{"compound": "monoclinic TlCoTiS3", "space_group": "#11", "method": "r2SCAN meta-GGA", "average Bader volume of Tl [Å³]": 29.6, "average Bader volume of Co [Å³]": 11.8, "average Bader volume of Ti [Å³]": 9.0, "average Bader volume of S [Å³]": 24.6}
{"compound": "Ta3SiBi2", "space_group": "Cm", "method": "r2SCAN meta-GGA", "calculated band-gap energy [eV]": 0.00}
{"compound": "monoclinic RbAuZrS3", "space_group": "#11", "method": "r2SCAN+rVV10", "hole effective mass along the b axis [m₀]": 0.43, "effective hole mass along a direction 5° from the a axis [m₀]": 2.1, "hole effective mass at 5 degrees from the direction perpendicular to the ab plane [m₀]": 5.6}
{"compound": "SrAg2P4O12", "space_group": "P4/nbm", "method": "HSE06 hybrid DFT", "calculated band-gap energy [eV]": 4.61}
{"compound": "olivine dimagnesium silicate", "system": "Al on the Si site (Al_Si)", "method": "r2SCAN with HSE06 band edges", "remark": "further charges may be stable", "transition level ε(0/-) measured from the VBM [eV]": 2.09, "transition level ε(0/-) measured down from the CBM [eV]": 4.61}
{"compound": "tetragonal Ni5Ir4", "space_group": "#139", "method": "r2SCAN meta-GGA", "net magnetization [μB/atom]": 0.56}
{"compound": "SrCaLaBiO6", "space_group": "Pc", "method": "r2SCAN meta-GGA", "elastic constant C44 [GPa]": 65.1, "elastic constant C55 [GPa]": 53.6, "elastic constant C66 [GPa]": 58.1, "elastic constant C15 [GPa]": 0.3, "elastic constant C25 [GPa]": 8.0, "elastic constant C35 [GPa]": -10.7}
{"compound": "tetragonal HgInGaSe4", "space_group": "#82", "method": "r2SCAN+rVV10", "E_above_hull [meV per atom]": 0.0, "cohesive energy (E_coh) [eV per atom]": 3.05, "mass density [g cm⁻³]": 6.22, "formation energy per atom including spin-orbit coupling [eV per atom]": -0.593}
{"compound": "monoclinic CuCrF5", "space_group": "#15", "method": "r2SCAN+U", "m_e* (⊥ bc) [m₀]": 1.8, "effective mass of electrons along the crystallographic c axis [m₀]": 3.8, "m_e* along b [m₀]": 4.1}
{"compound": "tetragonal Mg4TeSe2S", "space_group": "#115", "system": "CB electrons", "method": "HSE06 + spin-orbit coupling", "maximum power factor per unit relaxation time (PF/τ) at 300 K [×10¹⁰ W/(m K² s)]": 1.9, "maximum power factor per unit relaxation time (PF/τ) at 900 K [×10¹⁰ W/(m K² s)]": 15}
{"compound": "monoclinic Cs2Ag2USe4", "space_group": "#12", "method": "HSE06 hybrid DFT", "calculated E_g (direct) [eV]": 2.10}
{"compound": "tetragonal Cd2SnGeP4", "space_group": "#82", "method": "r2SCAN meta-GGA", "static ε_r": 13.5}
{"compound": "face-centered cubic platinum", "method": "PBEsol + spin-orbit coupling", "temperature coefficient of resistance (TCR) at 300 K [% per K]": 0.35, "electrical resistivity at 77 K [μΩ-cm]": 1.8, "resistivity of a 8 nm nanowire along the most favorable of the three axes at 300 K [μΩ-cm]": 16, "current-weighted electron mean free path at 300 K [nm]": 5.9, "Drude lifetime τ_D at T = 300 K [fs]": 8.9, "Wiedemann–Franz estimate of κ_e at T = 300 K [W/mK]": 76}
{"compound": "monoclinic Mg2PdGa6", "space_group": "#12", "method": "r2SCAN meta-GGA", "average partial charge on magnesium by Bader partitioning [e]": 1.58, "average partial charge on palladium by Bader partitioning [e]": -1.32, "average partial charge on gallium by Bader partitioning [e]": -0.30}
{"compound": "tetragonal Ru3CoAl4", "space_group": "#139", "system": "+1% isotropic strain within the (110) plane", "method": "MACE-MPA-0 (machine-learned potential)", "average volume per atom [Å³ per atom]": 13.3}
{"compound": "SrSnSe2", "space_group": "P21/m", "method": "r2SCAN+rVV10", "distance between the nearest tin and selenium atoms [Å]": 2.85, "distance between the nearest strontium and selenium atoms [Å]": 3.07}
{"compound": "orthorhombic CaMgPtIn", "space_group": "#36", "method": "r2SCAN meta-GGA", "5d-projected electron count per Pt site in the occupied bands": 9.3, "platinum 5d band centre (filled states only, Fermi level at zero) [eV]": -3.26, "5s-projected electron count per In site in the occupied bands": 1.5, "indium 5s band centre (filled states only, Fermi level at zero) [eV]": -5.71, "5p-projected electron count per In site in the occupied bands": 3.0, "indium 5p band centre (filled states only, Fermi level at zero) [eV]": -2.38}
{"compound": "orthorhombic NaTa11B4Bi2", "space_group": "#25", "method": "r2SCAN meta-GGA", "average volume per atom [Å³ per atom]": 16.5}
{"compound": "Sr3Pt2Ga4", "space_group": "C2/m", "method": "r2SCAN meta-GGA", "elastic constant C44 [GPa]": 23.3, "elastic constant C55 [GPa]": 24.2, "elastic constant C66 [GPa]": 27.8, "elastic constant C15 [GPa]": -4.0, "elastic constant C25 [GPa]": -11.5, "elastic constant C35 [GPa]": -5.3}
{"compound": "tetragonal Ca4YS5", "space_group": "#139", "system": "(001) surface plane, outermost layer CaS, subsurface CaS and YS", "method": "r2SCAN meta-GGA", "vertical relaxation of surface sulfur (negative towards the centre of the slab) [Å]": 0.03, "vertical relaxation of surface calcium (negative towards the centre of the slab) [Å]": -0.08}
{"compound": "monoclinic C11H12Cl4CuN2", "space_group": "#15", "method": "HSE06 hybrid DFT", "calculated band-gap energy [eV]": 2.93}
{"compound": "rhombohedral Mg4NiPd3", "space_group": "#166", "method": "r2SCAN meta-GGA", "plasma energy [eV]": 6.64, "Fermi-surface rms average of v_F [×10⁵ m/s]": 7.45, "figure of merit ρ_0λ [×10⁻¹⁶ Ω m²]": 8.80, "minimum plasma frequency [eV]": 6.62, "maximum plasma energy ħω_p [eV]": 6.65, "ρλ product along the best axis [×10⁻¹⁶ Ω m²]": 8.74}
{"compound": "cubic TaRu2In", "space_group": "#225", "system": "shear strain of +6.75% between the [110] and [001] directions", "method": "r2SCAN meta-GGA", "strain energy per atom [meV per atom]": 29.33, "shear stress τ [GPa]": 8.751}
{"compound": "hexagonal VWRh6", "space_group": "#187", "method": "r2SCAN meta-GGA", "absorptive part of the interband relative permittivity at 0.5 eV": 54, "absorptive part of the interband relative permittivity at 0.75 eV": 47, "absorptive part of the interband relative permittivity at 1 eV": 36, "absorptive part of the interband relative permittivity at 1.25 eV": 39, "absorptive part of the interband relative permittivity at 1.5 eV": 48, "absorptive part of the interband relative permittivity at 2 eV": 58}
{"compound": "tetragonal neodymium copper oxide", "space_group": "#139", "system": "lattice parameters set to Dy2CuO4 values", "method": "PBEsol+DMFT", "largest lasting magnetic moment of any d shell in the paramagnetic regime [Bohr magnetons]": 0.170, "max. d-shell μ_inst [Bohr magnetons]": 0.767, "m*/m_band": 1.675}
{"compound": "monoclinic RbWO(P2O7)", "space_group": "#14", "method": "r2SCAN+U", "average Bader volume of Rb [Å³]": 26.4, "average Bader volume of W [Å³]": 10.2, "average Bader volume of P [Å³]": 2.8, "average Bader volume of O [Å³]": 16.5}
{"compound": "cubic NiGaGe", "space_group": "#216", "system": "spin-orbit: if heavy", "method": "r2SCAN with the coupling to phonons", "Sommerfeld coefficient γ (r2SCAN, SOC-corrected where applicable) [mJ/(mol K²)]": 3.40}
{"compound": "tetragonal Sr2PdPt3Bi4", "space_group": "#115", "method": "r2SCAN+rVV10", "absorption cross section per particle volume (C_abs/V) for a small sphere immersed in water, 400 to 700 nm [μm²/μm³]": 21, "absorption cross section per particle volume (C_abs/V) for a small sphere immersed in water, 700 to 1350 nm [μm²/μm³]": 7.4}
{"compound": "trigonal La2Pt4GaAl", "space_group": "#164", "method": "r2SCAN meta-GGA", "DOS at the Fermi level (SOC included) [per eV per atom]": 0.43}
{"compound": "Ag2F (01-11)/TiRu (110) junction", "method": "r2SCAN+rVV10", "interfacial work of separation [J m-2]": 2.57, "shortest interatomic distance across the interface [Å]": 1.94, "junction contact potential [eV]": 0.226}
{"compound": "tetragonal MgBeSi2P4", "space_group": "#82", "method": "r2SCAN meta-GGA", "electric field gradient (EFG) V_zz at magnesium nuclei [×10²¹ V/m²]": 0.19, "η_Q(Mg)": 0.00, "absolute value of the nuclear quadrupole coupling constant of magnesium [MHz]": 0.912, "highest zero-field quadrupole resonance frequency of the Mg nuclei [MHz]": 0.274, "electric field gradient (EFG) V_zz at beryllium nuclei [×10²¹ V/m²]": 0.13, "η_Q(Be)": 0.00}
{"compound": "triclinic K2TlMnCl8", "space_group": "#2", "method": "r2SCAN+U+rVV10", "average volume per atom [Å³ per atom]": 27.7}